Simulation summary

zinc selenide (ZnSe)
functional: DD-RSH-CAM with spin-orbit coupling
calculated DD-RSH-CAM E<sub>g</sub>(min. direct) − E<sub>g</sub>(fundamental): 0.00 eV

orthorhombic perovskite strontium stannate in Pnma
functional: DD-RSH-CAM with spin-orbit coupling
calculated DD-RSH-CAM E<sub>g</sub>(min. direct) − E<sub>g</sub>(fundamental): 0.03 eV